Calculated properties

formula	symmetry	system	method	remark	result
YHf2N3	I4/mmm	-	optB88-vdW	-	formation energy per atom -2.05 eV atom⁻¹
ZrCo2Si2	I4/mmm	-	DFT (LDA)	doubtful: it includes the strain energy of another functional's geometry	formation energy per atom -0.91 eV atom⁻¹
Ta2B2Bi	Pmmn	-	DFT (r2SCAN)	-	atomic volume 15.5 Å³ per atom
C3H6ClN3	P21/c	-	r2SCAN+rVV10	-	nearest-neighbour bond length d(H–N) 1.03 Å; nearest-neighbour bond length d(C–H) 1.08 Å; nearest-neighbour bond length d(C–N) 1.33 Å; nearest-neighbour bond length d(H–Cl) 2.04 Å
CaZn2N2	P-3m1	-	DFT (LDA)	-	atomic volume 11.6 Å³ per atom
Zr2FeSi3	P63/mmc	-	hybrid DFT (HSE06)	-	calculated band-gap energy 0.00 eV
Na3Ba4SiO	I4/mcm	-	r2SCAN+rVV10	-	bulk elastic modulus 13 GPa
Ti5S2	C2/c	-	DFT (r2SCAN)	-	absorption cross section per particle volume (C_abs/V) for a small sphere immersed in water, 400 to 700 nm 15 μm²/μm³; absorption cross section per particle volume (C_abs/V) for a small sphere immersed in water, 700 to 1350 nm 4.5 μm²/μm³
Hf2ZrCu6	P6/mmm	-	DFT (r2SCAN)	-	magnitude of the Zr quadrupole coupling constant 29.6 MHz; highest-frequency Zr NQR line 8.87 MHz; EFG Vzz (Cu) 6.29 ×10²¹ V/m²; Cu quadrupolar asymmetry parameter ηQ 0.03; magnitude of the Cu quadrupole coupling constant 33.4 MHz; highest-frequency Cu NQR line 16.7 MHz
Hf7ZrO16	P1	at 300 K	DFT (r2SCAN)	-	lattice thermal conductivity 9.1 W m-1 K-1; kL (no isotope scattering) 9.1 W m-1 K-1; phonon thermal conductivity for a grain size of 100 nm 5.6 W m-1 K-1; phonon thermal diffusivity Dph 3.2 mm²/s; CV 2.81 MJ/(m³ K); mode-heat-capacity-weighted average anharmonic linewidth as a percentage of frequency 1.7
La3LuAl4O12	Im-3m	-	DFT (r2SCAN)	-	formation energy per atom -3.56 eV atom⁻¹
MgTiNb	P4/nmm	-	DFT (r2SCAN)	-	EFG Vzz (Mg) -0.40 ×10²¹ V/m²; Mg quadrupolar asymmetry parameter ηQ 0.00; magnitude of the Mg quadrupole coupling constant 1.93 MHz; highest-frequency Mg NQR line 0.580 MHz; EFG Vzz (Ti) 1.39 ×10²¹ V/m²; Ti quadrupolar asymmetry parameter ηQ 0.00
MgHgSnSiP4	I-4	-	r2SCANh	without LO-TO splitting	top zone-centre optical mode 472 1/cm
LiFeGaF6	P42nm	-	r2SCAN+U	-	occupation n_3d per Fe atom 6.1; occupied Fe 3d band center relative to the valence band maximum -3.22 eV; occupation n_4s per Ga atom 0.4; occupied Ga 4s band center relative to the valence band maximum -8.61 eV; occupation n_4p per Ga atom 0.5; occupied Ga 4p band center relative to the valence band maximum -6.65 eV
Sc6Ni5Ge	Cmmm	-	DFT (r2SCAN)	-	Sc 3d PDOS at EF (states/eV/Sc atom) 0.54; Ni 3d PDOS at EF (states/eV/Ni atom) 0.55; Ge 4s PDOS at EF (states/eV/Ge atom) 0.026; Ge 4p PDOS at EF (states/eV/Ge atom) 0.47
Sc2MgAu	P4/mmm	-	DFT (r2SCAN)	-	average partial charge on scandium by Bader partitioning 1.35 e; average partial charge on magnesium by Bader partitioning -0.34 e; average partial charge on gold by Bader partitioning -2.35 e
C15H15BrO3	P21	-	r2SCAN+rVV10	-	m*h,b 12 mₑ
Cu2MgO4	Pbcm	-	DFT (r2SCAN)	-	nearest-neighbour bond length d(Cu–O) 1.82 Å; nearest-neighbour bond length d(Mg–O) 2.10 Å
CrIr2Co	Pmmn	-	DFT (r2SCAN)	-	average DOS within approximately ±0.2 eV of the Fermi level 0.892 states/eV per atom
In2V2O7	Cm	-	r2SCAN+U and HSE06	signs depend on the cell's orientation	piezoelectric strain coefficient d11 3.5 pC/N; piezoelectric strain coefficient d12 -1.9 pC/N; piezoelectric strain coefficient d13 2.7 pC/N; piezoelectric strain coefficient d15 -8.5 pC/N; piezoelectric strain coefficient d24 2.1 pC/N; piezoelectric strain coefficient d26 0.7 pC/N
Al2BP2As	P3m1	-1.5% biaxial strain in the (10-10) plane	evGW0@r2SCAN	-	calculated band-gap energy 1.80 eV
Pd3In7	Im-3m	+2.4% uniaxial deformation along [001]	MACE-MPA-0 (machine-learned potential)	-	elastic strain energy 3.457 meV/atom; σ (uniaxial, tension positive) 2.048 GPa
Ti16H	P-3m1	NM calculation	DFT (r2SCAN)	-	atomic volume 16.4 Å³ per atom
SrTaSbO6	P312	-	HSE06+BSE	-	ground-state direct-exciton binding energy 0.895 eV; index of refraction at 589 nm (excitons included) 1.990